Within r²SCAN+rVV10 shifted to the HSE06 gap, C13H10BrN3O3 (space group P-1) is found to have a refractive index at long wavelengths of 1.85, an electronic permittivity of 3.41, a refractive index at 589 nm of 1.91, a birefringence at long wavelengths of 0.353, a birefringence at 589 nm of 0.404 and a Abbe number of 17.